First-principles data

| Compound | Space group | Case | Functional | Result |
|---|---|---|---|---|
| CaSnSeS | Pmm2 | holes | HSE06 + spin-orbit coupling | highest power factor over relaxation time (300 K) 2.7 ×10¹⁰ W/(m K² s); highest power factor over relaxation time (600 K) 13 ×10¹⁰ W/(m K² s); highest power factor over relaxation time (900 K) 32 ×10¹⁰ W/(m K² s) |
| Ti-Ta-Pt compound Ti₂TaPt | Ama2, no. 40 | - | DFT-r2SCAN | bulk modulus 194 GPa |
| TlBe₂WF₈ (thallium beryllium tungsten fluoride) | R3̄, no. 148 | - | r²SCAN+U | energy above hull 30 meV/atom; density 5.49 g/cm³ |
| CsC₂O₂ | C2/m, no. 12 | - | DFT-r2SCAN | energy above hull 239 meV/atom; cohesive energy 5.43 eV/atom; density 3.33 g/cm³ |